* Mg2S2O4 (P2221): r²SCAN+rVV10 volume of the conventional unit cell (80 atoms) 1111 Å³
* BeCu2GeS4 (Ama2): GGA-PBEsol (remark: doubtful: it relaxed to a cell whose proportions differ from the given one's by over 8%) volume of the conventional unit cell (32 atoms) 542.7 Å³
* D022-type AlNi3: HSE volume of the conventional unit cell (Z = 2) 88.01 Å³, volume per atom 11.00 Å³
* InAlB2N4 (I-42m): GGA-PBEsol volume of the conventional unit cell (16 atoms) 143.4 Å³, volume per atom 8.962 Å³
* calcium iridium gallium germanide (Ca2Ir3GaGe4) (P-4m2): r²SCAN volume of the conventional unit cell 183.1 Å³, number of atoms in the cell 10
* NaSrAs (Pnma): r²SCAN+rVV10 volume of the conventional unit cell (12 atoms) 321.4 Å³
* B2O3 (Cc): r²SCAN volume of the conventional unit cell (Z = 4) 143.6 Å³
* ordered Sc0.8In0.2N (I4/m): GGA-PBE volume of the conventional unit cell 236.8 Å³, number of atoms in the cell 20
* Re-Ni compound ReNi5 (P-62m): r²SCAN volume of the conventional unit cell 66.36 Å³, number of atoms in the cell 6
* Mn-Fe-Sn compound Mn5FeSn2 (Amm2): r²SCAN volume of the conventional unit cell 256.4 Å³, number of atoms in the cell 16, volume per atom 16.03 Å³
* zinc-blende CdSe: CHGNet 0.3.0 (machine-learned potential) volume of the conventional unit cell (8 atoms) 239.0 Å³
* Co2SiP (P21/c): r²SCAN volume of the conventional unit cell 180.8 Å³, number of atoms in the cell 16
* GaIn3NAs3 (R3m): GGA-PBEsol volume of the conventional unit cell (hexagonal axes) 572.5 Å³, number of atoms in the cell 24
* As2OSe2 (C2/m): rVV10 volume of the conventional unit cell 447.2 Å³, number of atoms in the cell 20
* Ag3Te6BrCl2 (P1): PET-OMat-S (machine-learned potential) volume of the conventional unit cell 366.3 Å³, number of formula units Z 1
* AlGaMgSe2S2 (C2): PET-MAD-S 1.6 (machine-learned potential) volume of the conventional unit cell 333.2 Å³, number of formula units Z 2, volume per atom 23.80 Å³
* GdYIr3Ga (R3m): GGA-PBEsol volume of the conventional unit cell (hexagonal axes, Z = 3) 316.1 Å³
* calcium bismuth fluoride (Ca2BiF2) (I4/mmm): r²SCAN volume of the conventional unit cell 202.7 Å³, number of atoms in the cell 10
* Zn2SiAs3 (Cm): GGA-PBEsol (remark: doubtful: it relaxed to a cell whose proportions differ from the given one's by over 8%) volume of the conventional unit cell 255.8 Å³, number of atoms in the cell 12, volume per atom 21.32 Å³
* zinc-blende InP (F-43m): PBE0 volume of the conventional unit cell 205.0 Å³, number of formula units Z 4, volume per atom 25.62 Å³
* Mn3Ir13 (Amm2): HSE (remark: not the ground state; doubtful) volume of the conventional unit cell 451.5 Å³, number of atoms in the cell 32
* GaAlZn2Ag2Se6 (P1): r²SCAN+D4 volume of the conventional unit cell 285.5 Å³, number of atoms in the cell 12
* ZrGeO4 (I41/a): HSE volume of the conventional unit cell 249.4 Å³, number of atoms in the cell 24
* GaAl3As4 (P3m1): HSE volume of the conventional unit cell (8 atoms) 183.5 Å³